First-principles data

Q: What does r2SCAN meta-GGA give for Zr3BN (Cmcm)?
A: The ε$_{1}$ at 633 nm is 4.7 and the ε″(633 nm) is 16.

Task: estimate the r2SCAN meta-GGA result for tetragonal BaMg$_{2}$Al$_{2}$ (I4/mmm).
Answer: ε$_{1}$ at 633 nm -5.3 and ε″(633 nm) 18